AlIrU [P-62m] by PET-OMat-S (machine-learned potential) → volume of the conventional unit cell (Z = 3) 168.9 Å³
Ga6Ni2ZrHf3 [R3m] by DFT (r2SCAN) → volume of the conventional unit cell (hexagonal axes) 568.9 Å³, number of formula units Z 3